First-principles data

crystal & space group & functional & computed lowest direct bandgap [eV] & m_h* (harmonic average over directions) [m₀] \\
\hline
As1 Sb1 Si1 Zn1 & Cc, #9 & hybrid DFT (HSE06) & 1.545 & 0.166 \\